Computed values

| Formula | Space group | Method | Remark | Result |
|---|---|---|---|---|
| a-Ge32Sb15Te25Se28 | - | r2SCAN+rVV10 | a learned potential made the glass | vibrational contribution to the entropy at 300 K 5.32 k_B per atom; zero point energy EZP 22.4 meV atom⁻¹ |
| TiNb3O6 | R-3 | r2SCAN+U | - | S_vib at 50 K 5 J/(mol K); S_vib at 100 K 30 J/(mol K); S_vib at 200 K 101 J/(mol K); S_vib at 298 K 169 J/(mol K); S_vib at 600 K 319 J/(mol K); S_vib at 1000 K 440 J/(mol K) |
| ZrRh2Al5 | I4/mmm, #139 | r2SCAN | - | convex hull distance ΔE_hull 78 meV atom⁻¹; atomization energy per atom 5.14 eV atom⁻¹; DOS at EF 0.51 per eV per atom; unrenormalised electronic heat capacity coefficient 9.52 mJ/(mol K²); theoretical density 5.79 g/cm³ |
| Mg2Au5Ge | Cmmm, #65 | r2SCAN | - | convex hull distance ΔE_hull 93 meV atom⁻¹; atomization energy per atom 3.34 eV atom⁻¹; DOS at EF 0.26 per eV per atom; unrenormalised electronic heat capacity coefficient 4.88 mJ/(mol K²); theoretical density 13.16 g/cm³; formation enthalpy with spin-orbit coupling -0.296 eV atom⁻¹ |
| RbF·H2O | Pnma, #62 | r2SCAN | - | Cv (T = 50 K) 32.0 J/(mol K); Cv (T = 100 K) 52.5 J/(mol K); Cv (T = 200 K) 69.0 J/(mol K); Cv (T = 298 K) 78.0 J/(mol K); Cv (T = 600 K) 94.5 J/(mol K); Cv (T = 1000 K) 105.0 J/(mol K) |
| Sc2Se | Pnma | r2SCAN | - | convex hull distance ΔE_hull 89 meV atom⁻¹; atomization energy per atom 4.66 eV atom⁻¹; DOS at EF 0.84 per eV per atom; unrenormalised electronic heat capacity coefficient 5.91 mJ/(mol K²); theoretical density 4.56 g/cm³ |
| RuPtAl2 | P4/mmm, #123 | PBEsol+DMFT | - | Sommerfeld coefficient 1.532 mJ/(mol K²) |
| Pd3Se2 | R32 | r2SCAN | - | S_vib at 50 K 21.5 J/(mol K); S_vib at 100 K 67.5 J/(mol K); S_vib at 200 K 138.5 J/(mol K); S_vib at 298 K 185.0 J/(mol K); S_vib at 600 K 270.5 J/(mol K); S_vib at 1000 K 333.5 J/(mol K) |
| titanium trialuminide (TiAl3) | Pmmm, #47 | PBEsol+DMFT | - | Sommerfeld coefficient 5.392 mJ/(mol K²) |
| Hf6AlN | R-3, #148 | r2SCAN | - | convex hull distance ΔE_hull 102 meV atom⁻¹; atomization energy per atom 6.38 eV atom⁻¹; DOS at EF 0.76 per eV per atom; unrenormalised electronic heat capacity coefficient 14.40 mJ/(mol K²); theoretical density 12.09 g/cm³; formation enthalpy with spin-orbit coupling -0.562 eV atom⁻¹ |
| Zr5Pb3Se | P63/mcm, #193 | r2SCAN | - | S_vib at 50 K 42.3 J/(mol K); S_vib at 100 K 129.6 J/(mol K); S_vib at 200 K 260.1 J/(mol K); S_vib at 298 K 344.7 J/(mol K); S_vib at 600 K 498.6 J/(mol K); S_vib at 1000 K 612.0 J/(mol K) |
| CaPdAuGe2 | I-4m2, #119 | r2SCAN | - | convex hull distance ΔE_hull 52 meV atom⁻¹; atomization energy per atom 4.06 eV atom⁻¹; DOS at EF 0.41 per eV per atom; unrenormalised electronic heat capacity coefficient 4.85 mJ/(mol K²); theoretical density 8.30 g/cm³; formation enthalpy with spin-orbit coupling -0.596 eV atom⁻¹ |